First-principles data

3C-SiC (space group F-43m), uniaxial [110] strain of +3%, laterally clamped by GGA-PBE -> static dielectric constant ε0 10.5 [measured: unstrained SiC (3C, F-43m): static permittivity = 10]
LiTlPdF6 (space group P312) by r²SCAN -> formation energy per atom -2.06 eV atom⁻¹
SrAu2Br8 (space group C2/m) by rev-vdW-DF2 -> cell volume per atom 33.1 A^3/atom
Li2MgHgB2 (space group P3m1) by r²SCAN -> magnetization M 0.00 μB/atom
HfSiC2 (space group R3m), -2% biaxial strain in the (0001) plane by GGA-PBEsol -> calculated band gap Eg 1.11 eV
Li2CeS3 (space group Cmmm) by the Bethe-Salpeter equation (on r²SCAN's bands) -> total oscillator strength of the lowest bright exciton 0.40 per nm³, exciton singlet–triplet splitting 68.1 meV, Bethe-Salpeter binding energy Eb of the first singlet exciton 0.405 eV, energy of the first bright exciton relative to the lowest singlet exciton 59 meV
NaIn (space group Fd-3m), +2.4% biaxial strain in the (001) plane, other dimensions held by GGA-PBEsol -> ab-plane ρ × λ 27.78 10⁻¹⁶ Ω m², ρλ figure of merit for c-axis transport 30.14 10⁻¹⁶ Ω m², elastic strain energy 4.527 meV/atom, ⟨σ∥⟩ (tension positive) 1.159 GPa
Mn2CoNi (space group Pmmm) by DFT-LDA (remark: not the ground state) -> density of states N(E) averaged over approximately EF ± 0.2 eV 1.692 states/eV per atom, highest spin moment of any atom 0.000 Bohr magnetons
red bronze KMo3O9 (space group C2/m) by r²SCAN+rVV10 -> ρ 4.55 g/cm³, cohesive energy Ec 5.62 eV atom⁻¹
MgOsN2 (space group I-42d), NSP calculation by r²SCAN -> cell volume per atom 12.5 A^3/atom
AgCuIn4 (space group I422) by GGA-PBE -> formation energy per atom 0.00 eV atom⁻¹
BaSn5 (space group P6/mmm) by isotropic Eliashberg theory in PBEsol -> Tc (isotropic Migdal–Eliashberg) 3.0 K [measured: superconducting temperature = 4.4 K (hP6-BaSn5 type)]